Simulation summary

We ran r2SCAN on SrAl2 (Fd-3m) (on the lattice of SrRh2) and found that its density of states within about 0.2 eV of the Fermi level is 0.421 states/eV per atom, its Drude plasma energy (mean over directions) is 5.299 eV and its resistivity times mean free path, ρλ (mean over directions) is 12.90 10⁻¹⁶ Ω m².

When L12 scandium trialuminide (Pm-3m, cubic) (under an applied pressure of 5 GPa) is calculated with r2SCAN, the density of states within about 0.2 eV of the Fermi level is 0.273 states/eV per atom, the mean Fermi velocity is 8.475 10⁵ m/s, the Drude plasma energy (mean over directions) is 6.036 eV and the resistivity times mean free path, ρλ (mean over directions) is 12.87 10⁻¹⁶ Ω m².

We ran r2SCAN on ZrTiN2 (R-3m) and found that its density of states within about 0.2 eV of the Fermi level is 0.396 states/eV per atom and its mean Fermi velocity is 6.730 10⁵ m/s.

We ran PBEsol on AlNi2Zr (Fm-3m, cubic) and found that its density of states within about 0.2 eV of the Fermi level is 0.800 states/eV per atom and its mean Fermi velocity is 3.504 10⁵ m/s.

When LaAlGe (lanthanum aluminum germanide) (I41md, tetragonal) (under an applied pressure of 1.5 GPa) is calculated with r2SCAN (remark: doubtful), the density of states within about 0.2 eV of the Fermi level is 0.171 states/eV per atom.

When MgAgSb (magnesium silver antimonide) (F-43m, cubic) is calculated with revTPSS, the density of states within about 0.2 eV of the Fermi level is 0.161 states/eV per atom and the mean Fermi velocity is 7.117 10⁵ m/s.

We ran PBE on BN (boron nitride) (P-6m2, hexagonal) and found that its density of states within about 0.2 eV of the Fermi level is 0.217 states/eV per atom, its mean Fermi velocity is 8.699 10⁵ m/s and its energy relative to the zinc blende structure is 2531 meV/atom.

We ran WC on LaZn (Pm-3m, cubic) and found that its density of states within about 0.2 eV of the Fermi level is 0.993 states/eV per atom, its mean Fermi velocity is 4.292 10⁵ m/s, its Drude plasma energy (mean over directions) is 5.081 eV and its resistivity times mean free path, ρλ (mean over directions) is 10.70 10⁻¹⁶ Ω m².

When TaHfN2 (P-6m2, hexagonal) is calculated with r2SCAN, the density of states within about 0.2 eV of the Fermi level is 0.316 states/eV per atom, the mean Fermi velocity is 4.981 10⁵ m/s, the Drude plasma energy (mean over directions) is 4.472 eV, the Drude plasma energy (in the basal plane) is 3.655 eV, the Drude plasma energy (along c) is 5.769 eV and the resistivity times mean free path, ρλ (mean over directions) is 13.46 10⁻¹⁶ Ω m².

When TaZrGe2 (R-3m, rhombohedral) is calculated with r2SCAN, the density of states within about 0.2 eV of the Fermi level is 0.503 states/eV per atom, the mean Fermi velocity is 4.730 10⁵ m/s, the shear modulus (Hill average) is 66.97 GPa, the Young's modulus (Hill average) is 172.9 GPa, the elastic constant C11 is 224.6 GPa and the elastic constant C12 is 76.52 GPa.

When nickeline (nickel arsenide) (-2% (0001) biaxial strain) is calculated with r2SCAN, the density of states within about 0.2 eV of the Fermi level is 0.472 states/eV per atom, the energy relative to the unstrained cell is 9.614 meV/atom and the mean in-plane stress, positive in tension is -5.492 GPa.

When the (110) surface of CoCu3 (P4/mmm) (3.5 Å film) is calculated with PBEsol, the density of states within about 0.2 eV of the Fermi level is 0.666 states/eV per atom, the spin polarisation near the Fermi level is -41.32 % and the largest spin moment on one atom is 1.787 μB.

When NbWS4 (P-6m2) (+1% biaxial strain in the (0001) plane) is calculated with GFN1-xTB (tight binding), the density of states within about 0.2 eV of the Fermi level is 0.762 states/eV per atom, the energy relative to the unstrained cell is 2.156 meV/atom and the mean in-plane stress, positive in tension is 1.826 GPa.

When Heusler Pd2LiGe (-1% [001] uniaxial strain) is calculated with PBE, the density of states within about 0.2 eV of the Fermi level is 0.465 states/eV per atom, the mean Fermi velocity is 6.918 10⁵ m/s, the energy relative to the unstrained cell is -0.025 meV/atom and the uniaxial stress, positive in tension is -0.065 GPa.

We ran LDA on SnGe (F-43m) and found that its density of states within about 0.2 eV of the Fermi level is 0.060 states/eV per atom.

We ran PBE on MoZr (Pm-3m, cubic) (in the unit cell of TiMo) and found that its density of states within about 0.2 eV of the Fermi level is 1.323 states/eV per atom and its mean Fermi velocity is 5.364 10⁵ m/s.